Simulation summary

Within DFT (r2SCAN), Li2PO2N in Cmc21 is found to have an average QTAIM charge of Li of 0.90 e, an average QTAIM charge of P of 3.76 e, an average QTAIM charge of O of -1.64 e and an average QTAIM charge of N of -2.27 e. Within r2SCAN with HSE06 band edges, Fe on Hf's site in Cu2HfTe2Se in C2/m (in the growth that favours it most) (remark: further charges may be stable) is found to have a defect formation energy at mid-gap of 0.64 eV. AuS2O6F2 in P-1 was studied in r2SCAN+rVV10, where its electric field gradient (EFG) Vzz at sulfur nuclei equals 8.52 ×10²¹ V/m², its EFG asymmetry parameter η at the S site equals 0.51, its absolute value of eQV_zz/h at the sulfur nucleus equals 14.3 MHz, its highest ν_NQR(S) equals 7.45 MHz, its electric field gradient (EFG) Vzz at fluorine nuclei equals 24.5 ×10²¹ V/m² and its EFG asymmetry parameter η at the F site equals 0.01. Y2Cr2Ge2C in C2/m was studied in DFT (r2SCAN), where its electric field gradient (EFG) Vzz at yttrium nuclei equals 1.47 ×10²¹ V/m², its EFG asymmetry parameter η at the Y site equals 0.98, its electric field gradient (EFG) Vzz at chromium nuclei equals -3.05 ×10²¹ V/m², its EFG asymmetry parameter η at the Cr site equals 0.39, its absolute value of eQV_zz/h at the chromium nucleus equals 11.1 MHz and its highest ν_NQR(Cr) equals 5.67 MHz. Within DFT (r2SCAN), Sr2AuZn4Al3 in P-4m2 is found to have a N(EF) of 0.51 per eV per atom. Within DFT (r2SCAN), Y2MnScS6 in P21/c is found to have a Mn–S nearest-neighbor distance of 2.37 angstrom, a Sc–S nearest-neighbor distance of 2.49 angstrom and an Y–S nearest-neighbor distance of 2.73 angstrom. Zr2In in C2/m was studied in DFT (r2SCAN), where its average QTAIM charge of Zr equals 0.58 e and its average QTAIM charge of In equals -1.04 e. BaIr2Zn in R3m was studied in DFT (r2SCAN), where its N(EF) with SOC equals 0.62 per eV per atom.